Computed values

DFT (r2SCAN) gives Ba₆Nb₄O₁₈Sn in R3̄m (for T = 300 K) a lattice thermal conductivity (κl) along [100] of 3.3 W m-1 K-1, a lattice thermal conductivity κl in the b direction of 3.3 W m-1 K-1 and a κ_lat (c axis) of 2.2 W m-1 K-1.

DFT (r2SCAN) predicts that 24R-SiC in R3m (at 600 K) has a lattice thermal conductivity (κl) along [100] of 150 W m-1 K-1, a lattice thermal conductivity κl in the b direction of 150 W m-1 K-1 and a κ_lat (c axis) of 110 W m-1 K-1.

DFT (r2SCAN) predicts that Ca₄OPSb in I4mm (for T = 300 K) has a κ_lat of 2.7 W m-1 K-1, an isotopically pure κph of 2.8 W m-1 K-1, a phonon thermal conductivity κph in grains of size 100 nm of 2.0 W m-1 K-1, a lattice heat diffusivity of 1.7 mm²/s, a constant-volume heat capacity of 1.59 MJ/(m³ K) and a heat-capacity-weighted anharmonic phonon linewidth as a percentage of frequency of 3.9.

DFT (r2SCAN) gives InNbNi in F4̄3m (for T = 600 K) a κ_lat of 7.4 W m-1 K-1, an isotopically pure κph of 7.4 W m-1 K-1, a phonon thermal conductivity κph in grains of size 100 nm of 5.2 W m-1 K-1, a lattice heat diffusivity of 3.2 mm²/s, a constant-volume heat capacity of 2.31 MJ/(m³ K) and a heat-capacity-weighted anharmonic phonon linewidth as a percentage of frequency of 1.7.

DFT (r2SCAN) predicts that MgV4S8 in F-43m (at 300 K) has a κ_lat of 9.7 W m-1 K-1, an isotopically pure κph of 9.7 W m-1 K-1, a phonon thermal conductivity κph in grains of size 100 nm of 4.7 W m-1 K-1, a lattice heat diffusivity of 4.9 mm²/s, a constant-volume heat capacity of 1.96 MJ/(m³ K) and a heat-capacity-weighted anharmonic phonon linewidth as a percentage of frequency of 0.96.

DFT (r2SCAN) gives CaHfLa₂O₆ in P2₁/c (for T = 300 K) a lattice thermal conductivity (κl) along [100] of 2.5 W m-1 K-1, a lattice thermal conductivity κl in the b direction of 2.2 W m-1 K-1 and a κ_lat (c axis) of 2.2 W m-1 K-1.

DFT (r2SCAN) gives indium monoxide in I4/mmm (for T = 300 K) a κ_lat of 24 W m-1 K-1, an isotopically pure κph of 24 W m-1 K-1, a phonon thermal conductivity κph in grains of size 100 nm of 12 W m-1 K-1, a lattice heat diffusivity of 12 mm²/s, a constant-volume heat capacity of 1.90 MJ/(m³ K) and a heat-capacity-weighted anharmonic phonon linewidth as a percentage of frequency of 1.9.

As measured, MgSiO3 (enstatite, Pbca) has a thermal conductivity of 4.34 W/(m K) (293 K). DFT (r2SCAN) gives MgSiO3 in Pbcn (at 300 K) a κ_lat of 5.3 W m-1 K-1, an isotopically pure κph of 5.4 W m-1 K-1, a phonon thermal conductivity κph in grains of size 100 nm of 4.4 W m-1 K-1, a lattice heat diffusivity of 2.1 mm²/s, a constant-volume heat capacity of 2.50 MJ/(m³ K) and a heat-capacity-weighted anharmonic phonon linewidth as a percentage of frequency of 1.7.